DFT results

When orthorhombic RbNaPdSb2 (space group Cmcm) is calculated with r2SCAN+rVV10, the Fermi-level density of states g(E_F) in the presence of SOC is 0.21 per eV per atom.
We ran r2SCAN on orthorhombic La2PdAu3 (space group Pmm2) and found that its Fermi-level density of states g(E_F) in the presence of SOC is 0.64 per eV per atom.
We ran r2SCAN on rhombohedral Ca4Ag2Sn (space group R-3m) and found that its Fermi-level density of states g(E_F) in the presence of SOC is 0.28 per eV per atom.
We ran r2SCAN on tetragonal LaIrPH (space group P4/nmm) and found that its Fermi-level density of states g(E_F) in the presence of SOC is 0.18 per eV per atom and its E_coh with spin-orbit coupling is 5.03 eV per atom.